Calculated properties

Within r2SCAN+rVV10, a random substitutional alloy of W0.619Mo0.381S2 in P6_3/mmc is found to have a mixing energy of -1.6 meV/atom, an interaction parameter of -0.020 eV per shared site, a density of 6.56 g/cm³ and a volume above Vegard's law of 0.0 %.